Simulation summary

## RhHgLiF₆ [No. 163]
r2SCAN results
field gradient Vzz (F): 14.3 ×10²¹ V/m²
field gradient's asymmetry (F): 0.52

## AlNi₄As₃ [No. 187]
r2SCAN results
field gradient Vzz (Al): 1.86 ×10²¹ V/m²
field gradient's asymmetry (Al): 0.00
quadrupole coupling size (Al): 6.61 MHz
highest NQR line (Al): 1.98 MHz

## Pd₄CaP₂ [No. 136]
r2SCAN results
field gradient Vzz (Ca): -1.91 ×10²¹ V/m²
field gradient's asymmetry (Ca): 0.62
quadrupole coupling size (Ca): 1.88 MHz
highest NQR line (Ca): 0.387 MHz
field gradient Vzz (P): -1.49 ×10²¹ V/m²
field gradient's asymmetry (P): 0.62

## Ca2MnIr4P3 [P-4m2]
r2SCAN results
field gradient Vzz (Ca): 1.17 ×10²¹ V/m²
field gradient's asymmetry (Ca): 0.55
quadrupole coupling size (Ca): 1.15 MHz
highest NQR line (Ca): 0.239 MHz
field gradient Vzz (Mn): 1.33 ×10²¹ V/m²
field gradient's asymmetry (Mn): 0.00